First-principles data

monoclinic ScB₃O₆ in No. 5
functional: r²SCAN, harmonic
minimum optical phonon frequency at q = 0 (r2SCAN, imaginary given as negative): 154 1/cm
largest vibrational wavenumber at the Brillouin-zone centre (r2SCAN, LO shift omitted): 1525 1/cm
lowest phonon frequency at cell-doubling wave vectors from r2SCAN (negative values denote imaginary modes): -32 1/cm
largest imaginary phonon frequency (r2SCAN, given as negative, 0 if none): -32 1/cm
highest phonon frequency calculated with r2SCAN: 1580 1/cm

B1 TiC
functional: r²SCAN, harmonic
minimum optical phonon frequency at q = 0 (r2SCAN, imaginary given as negative): 511 1/cm
largest vibrational wavenumber at the Brillouin-zone centre (r2SCAN, LO shift omitted): 511 1/cm
lowest phonon frequency at cell-doubling wave vectors from r2SCAN (negative values denote imaginary modes): 255 1/cm
largest imaginary phonon frequency (r2SCAN, given as negative, 0 if none): 0 1/cm
highest phonon frequency calculated with r2SCAN: 743 1/cm
phonon DOS centroid (r2SCAN): 450 1/cm

tetragonal mercury beryllium telluride HgBeTe₂ in No. 122
functional: r²SCAN+rVV10, harmonic
minimum optical phonon frequency at q = 0 (r2SCAN, imaginary given as negative): 32 1/cm
largest vibrational wavenumber at the Brillouin-zone centre (r2SCAN, LO shift omitted): 458 1/cm
lowest phonon frequency at cell-doubling wave vectors from r2SCAN (negative values denote imaginary modes): 26 1/cm
largest imaginary phonon frequency (r2SCAN, given as negative, 0 if none): 0 1/cm
highest phonon frequency calculated with r2SCAN: 458 1/cm
phonon DOS centroid (r2SCAN): 177 1/cm